Computed values

| Compound | Theory | Remark | Result |
|---|---|---|---|
| amorphous Ni50B40Mo10 | DFT (r2SCAN) | a learned potential made the glass; this method failed its lab check | total thermal conductivity (100 K) 1.93 W/(m K); total thermal conductivity (150 K) 2.76 W/(m K); total thermal conductivity (200 K) 3.51 W/(m K); total thermal conductivity (250 K) 4.23 W/(m K); total thermal conductivity (400 K) 6.34 W/(m K); total thermal conductivity (500 K) 7.74 W/(m K) |
| amorphous Ni48B29P23 | DFT (r2SCAN) | a learned potential made the glass; this method failed its lab check | total thermal conductivity (600 K) 7.87 W/(m K) |
| W0.5Nb0.32Ni0.18 glass | DFT (r2SCAN) | a learned potential made the glass; some cells are partly ordered; this method failed its lab check | total thermal conductivity (100 K) 2.34 W/(m K); total thermal conductivity (150 K) 3.35 W/(m K); total thermal conductivity (200 K) 4.33 W/(m K); total thermal conductivity (250 K) 5.29 W/(m K); total thermal conductivity (400 K) 8.18 W/(m K); total thermal conductivity (500 K) 10.1 W/(m K) |